Simulation summary

NiRh<sub>4</sub>Al<sub>3</sub> (101) surface (space group P4/mmm, no. 123), outermost layer a half layer of Rh, subsurface 2 Al and, on the other side, outermost layer a half layer of Rh, subsurface NiAl by r2SCAN → surface energy γ̄ (mean of top and bottom surfaces) 2.65 J/m^2, isotropic part of the mean tensile surface stress 2.1 N/m
Au<sub>3</sub>SnSb<sub>2</sub> (101) surface (space group I4/mmm, no. 139), outermost layer a half layer of Sb, subsurface Au by r2SCAN → surface energy γ̄ (mean of top and bottom surfaces) 0.68 J/m^2, isotropic part of the mean tensile surface stress 0.2 N/m
Zr<sub>4</sub>RhIr (211) surface (space group I422, no. 97), outermost layer Rh, subsurface Zr and, on the other side, outermost layer Ir, subsurface Zr by r2SCAN → surface energy γ̄ (mean of top and bottom surfaces) 1.82 J/m^2, isotropic part of the mean tensile surface stress 1.8 N/m
ScTiNi<sub>2</sub>Sn<sub>2</sub> (0001) surface (space group R3m, no. 160), outermost layer Sn, subsurface Ni and, on the other side, outermost layer Sc, subsurface Ni by r2SCAN → surface energy γ̄ (mean of top and bottom surfaces) 1.47 J/m^2, isotropic part of the mean tensile surface stress 0.0 N/m
Ba<sub>3</sub>AlO<sub>5</sub> (110) surface (space group I4/mcm, no. 140), outermost layer Ba, subsurface Ba<sub>2</sub>O<sub>2</sub> and, on the other side, outermost layer 2 O, subsurface Ba<sub>2</sub>Al<sub>2</sub>O<sub>4</sub> by r2SCAN → surface energy γ̄ (mean of top and bottom surfaces) 0.74 J/m^2, isotropic part of the mean tensile surface stress 0.0 N/m
FeIr<sub>7</sub> (110) surface (space group Fm-3m, no. 225), outermost layer 4 Ir, subsurface FeIr<sub>3</sub> and, on the other side, outermost layer FeIr<sub>3</sub>, subsurface 4 Ir by r2SCAN → surface energy γ̄ (mean of top and bottom surfaces) 2.97 J/m^2, isotropic part of the mean tensile surface stress 3.0 N/m
ordered HfCoIrGa<sub>0.5</sub>Al<sub>0.5</sub> (001) surface (space group P-4m2, no. 115), outermost layer a half layer of CoIr, subsurface HfAl and, on the other side, outermost layer a half layer of CoIr, subsurface HfGa by r2SCAN → surface energy γ̄ (mean of top and bottom surfaces) 2.63 J/m^2, isotropic part of the mean tensile surface stress 2.8 N/m
SrAl<sub>4</sub>O<sub>7</sub> (100) surface (space group Pmn2<sub>1</sub>, no. 31), outermost layer SrO, subsurface Al and, on the other side, outermost layer Al, subsurface 2 O by r2SCAN → surface energy γ̄ (mean of top and bottom surfaces) 1.38 J/m^2, energy of occupied surface states above the valence band maximum 1.20 eV, isotropic part of the mean tensile surface stress -0.7 N/m